{"formula": "BiSc6Se5", "sg": "C2/m", "case": "(10-1) surface", "xc": "r2SCAN", "E_vac − EF [eV]": 3.1}
{"formula": "(111)-oriented cubic ZnAl₃ surface", "sg": "No. 221", "xc": "r2SCAN", "E_vac − EF [eV]": 4.0}
{"formula": "(211)-oriented tetragonal CaY₄Cu₄Zn surface", "sg": "No. 83", "xc": "r2SCAN", "E_vac − EF [eV]": 3.2}
{"formula": "(011)-oriented orthorhombic LiNd₂S₃ surface", "sg": "No. 71", "xc": "r2SCAN", "E_vac − EF [eV]": 2.8}
{"formula": "Co5Al3", "sg": "Cmmm", "case": "(010) surface, ending in Co3Al over Co2Al2", "xc": "r2SCAN", "E_vac − EF [eV]": 4.9}
{"formula": "(101)-oriented tetragonal BaRhGe₃ surface", "sg": "No. 107", "case": "top layer Ge, then Ge and Rh", "xc": "r2SCAN", "E_vac − EF [eV]": 4.7}
{"formula": "(101̄1)-oriented hexagonal HfNi₆Ge₆ surface", "sg": "No. 191", "case": "7.6 Å film", "xc": "vdW-DF-cx", "E_vac − EF [eV]": 4.6}
{"formula": "(010)-oriented orthorhombic SrAuIn surface", "sg": "No. 62", "case": "4.7 Å film", "xc": "LDA", "E_vac − EF [eV]": 2.6}
{"formula": "NaPb3", "sg": "Pm-3m", "case": "(100) surface, ending in half a plane of NaPb over 2 Pb", "xc": "r2SCAN", "E_vac − EF [eV]": 3.2}
{"formula": "(111)-oriented monoclinic Ir₃Al₅ surface", "sg": "No. 15", "xc": "r2SCAN", "E_vac − EF [eV]": 4.2}
{"formula": "(111)-oriented cubic Ti₂C surface", "sg": "No. 227", "case": "top layer 4 Ti, then 3 C", "xc": "r2SCAN", "E_vac − EF [eV]": 4.7}
{"formula": "Ta4AlC3", "sg": "P63/mmc", "case": "(0001) surface, ending in Ta over C", "xc": "r2SCAN", "E_vac − EF [eV]": 4.8}
{"formula": "MoSi", "sg": "P4/nmm", "case": "(001) surface, ending in Si over Mo", "xc": "r2SCAN", "E_vac − EF [eV]": 4.3}
{"formula": "HfTi₂Sb", "case": "film with its surfaces parallel to the (001) planes, about 8 Å thick (on the ordered crystal's own axes)", "xc": "HISS", "E_vac − EF [eV]": 4.1}
{"formula": "(111)-oriented cubic LiPtAl₂ surface", "sg": "No. 225", "xc": "PBEsol", "E_vac − EF [eV]": 3.4}
{"formula": "BaIr2Cu", "sg": "R3m", "case": "(01-12) surface, ending in Cu over Ir", "xc": "r2SCAN", "E_vac − EF [eV]": 4.2}
{"formula": "L12 Mn3Ir", "sg": "Pm-3m", "case": "(221) surface", "xc": "r2SCAN", "E_vac − EF [eV]": 4.2}
{"formula": "(100)-oriented cubic EuTl₃ surface", "sg": "No. 221", "case": "top layer 2 Tl, then EuTl", "xc": "r2SCAN", "E_vac − EF [eV]": 3.8}
{"formula": "(110)-oriented monoclinic Cu₂AlSe₂S surface", "sg": "No. 9", "case": "top layer Se, then Cu", "xc": "r2SCAN", "E_vac − EF [eV]": 5.9}
{"formula": "(010)-oriented orthorhombic Ca₄PtZn₃ surface", "sg": "No. 25", "case": "top layer Ca₂PtZn, then Ca₂Zn₂", "xc": "r2SCAN", "E_vac − EF [eV]": 3.0}
{"formula": "ScMoBC", "sg": "Cmcm", "case": "(131) surface", "xc": "PBEsol", "E_vac − EF [eV]": 3.8}
{"formula": "(100)-oriented tetragonal CaPd₂SiP surface", "sg": "No. 107", "case": "8.2 Å film", "xc": "PBEsol", "E_vac − EF [eV]": 4.2}
{"formula": "(100)-oriented tetragonal YPdPt₂ surface", "sg": "No. 123", "case": "top layer YPt, then PdPt", "xc": "r2SCAN", "E_vac − EF [eV]": 3.8}
{"formula": "(110)-oriented tetragonal Fe₅Co₃PdNi surface", "sg": "No. 99", "case": "7.6 Å film", "xc": "HISS", "remark": "doubtful", "E_vac − EF [eV]": 4.5}